Calculated properties

Calculations on Br6 Hg1 Rb4 [R-3c, no. 167] with r2SCAN+rVV10 yield a unit-cell volume (hexagonal axes, Z = 6) of 2349 Å³ and a volume per atom of 35.59 Å³.
With MACE-MPA-0 (machine-learned potential), we obtain for C1 Ca1 N1 Sb1 [R3m, no. 160] a unit-cell volume (hexagonal axes) of 262.9 Å³ and a number of atoms in the cell of 12.
Calculations on ordered Ti2Ga0.5Al0.5 [P4/mmm, no. 123] with r2SCAN yield a unit-cell volume (6 atoms) of 98.22 Å³.
With r2SCAN, we obtain for Li1 Lu1 O2 [I4_1/amd, no. 141] a unit-cell volume of 190.7 Å³ and a number of atoms in the cell of 16.